Simulation summary

## CuF₆MnRb (I4̄m2, #119)
r²SCAN+U results
magnetic moment per formula unit: 3.00 μB

## MgSb₃Sc₃Te (P4/mmm, #123)
r²SCAN results
total magnetic moment: 0.00 μB per formula unit

## BaBr₂Cl₄ (P2/m, #10)
r²SCAN results
magnetic moment: 0.00 μB/formula unit

## FeLi₂O₁₂P₄ (C2, #5)
HSE results
net magnetic moment: 0.00 μB per formula unit

## CuMn (P4/mmm, #123)
OFR2 results
total spin moment: 0.00 μB per formula unit

## KS₂Y (R3̄m, #166)
r²SCAN+rVV10 results
total magnetic moment per formula unit: 0.00 μB

## Ba₃O₄Pt (P1̄, #2)
r²SCAN results
total magnetic moment: 0.00 μB per formula unit

## CuSe₄Ti₂ (Fd3̄m, #227)
r²SCAN results
total magnetic moment per formula unit: 0.97 μB

## LiPt2 (Fd-3m)
r²SCAN results
magnetic moment: 0.00 μB per formula unit

## AlFeSc (Imma, #74)
r²SCAN results
net magnetic moment: 1.64 μB/formula unit

## HfO₂ (P3̄m1, #164)
vdW-DF3-opt2 results
magnetic moment per formula unit: 0.00 μB

## Fe₂InPd₈ (C2/m, #12)
r²SCAN results
magnetic moment per formula unit: 8.37 μB

## C₂Ni₂Sr (Cmmm, #65)
r²SCAN results
total spin moment: 0.00 μB per formula unit

## GaO₁₈Ti₃₆ (P3m1, #156)
DFT-LDA results
total spin moment: 0.00 μB/formula unit

## Cu₃InZn₃ (P4/nmm, #129)
r²SCAN results
total spin moment: 0.00 μB/formula unit

## CuZn2AlTe4 (Pmn21)
r²SCAN results
net moment per formula unit: 0.00 μB

## Sm2O3 (P6322)
r²SCAN results
remark: 4f moments left out
total magnetic moment per formula unit: 0.00 μB

## Bi₂Rh₃Sn (P6/mmm, #191)
r²SCAN+rVV10 results
total spin moment: 0.00 μB per formula unit

## La₂MgO₁₂Ru₃Sr₂ (P2₁/c, #14)
r²SCAN results
total magnetic moment: 6.0 μB/formula unit

## Mn₂O₇SrV (Pmmn, #59)
PBE+U results
remark: another spin order may be lower
magnetic moment: 7.00 μB per formula unit

## LiSn2Te3 (P-3m1)
r²SCAN+rVV10 results
magnetic moment: 0.00 μB/formula unit

## CoRu₅ (P3̄m1, #164)
GGA-PBE results
remark: another spin order may be lower
net moment: 1.13 μB/formula unit

## Cu₃Te₂ (P4mm, #99)
r²SCAN+rVV10 results
magnetic moment per formula unit: 0.00 μB

## CoFe7 (Fm-3m)
LDA (VWN) results
remark: doubtful
total spin moment: 0.00 μB/formula unit